Within r2SCAN, Ti2CrNi (Fm-3m) is found to have an energy above the ground-state hull of 100 meV atom⁻¹, an E_coh of 4.49 eV/atom, an electronic density of states at the Fermi level N(E_F) of 0.51 per eV per atom, a Sommerfeld parameter γ from the bare DOS at E_F of 4.76 mJ/(mol K²) and a mass density of 6.41 g/cm³.
Within PBEsol+DMFT, MnB (I4_1/amd) is found to have a Sommerfeld constant of 23.56 mJ/(mol K²). As measured, MnB (Pnma) has a Sommerfeld coefficient of 5.48 mJ/(mol K²).
amorphous Si60H21N19 at 2.312 g/cm³ was studied in r2SCAN+rVV10 (remark: a learned potential made the glass), where its phonon contribution to the entropy at 300 K equals 1.70 k_B per atom and its zero point energy E_ZP equals 110 meV atom⁻¹.
Ag (Cmcm) was studied in r2SCAN, harmonic, at constant volume, where its r²SCAN-calculated harmonic lattice heat capacity C_v at 298 K equals 24.4 J/(mol K). When Ag (fcc, Fm-3m) is measured, the heat capacity is 25.2 J/(mol K) (293 K).
Within r2SCAN, Sc3ZrC2Te2 (P3m1) is found to have an energy above the ground-state hull of 82 meV atom⁻¹, an E_coh of 5.71 eV/atom, an electronic density of states at the Fermi level N(E_F) of 0.46 per eV per atom, a Sommerfeld parameter γ from the bare DOS at E_F of 8.64 mJ/(mol K²), a mass density of 5.74 g/cm³ and an E_form (SOC) of -1.016 eV/atom.
Within r2SCAN+rVV10, harmonic, HgAsF4 (P-1) is found to have a high-to-low edge ratio of the lowest-lying vibrational band gap at the r2SCAN level (1 if no gap opens) of 1.07, an E_ZPE (r2SCAN) of 44.4 meV atom⁻¹ and a phonon entropy at 298 K calculated with r2SCAN of 195.6 J/(mol K).
Cu2FeO4 (Imma) was studied in r2SCAN+U, quasi-harmonic to first order, at constant pressure, with the electrons' part, if any, where its heat capacity at constant pressure at 300 K (r2SCAN+U) equals 140.0 J/(mol K).
V4W3 (I4/mmm) was studied in PBEsol+DMFT, where its Sommerfeld constant equals 21.546 mJ/(mol K²).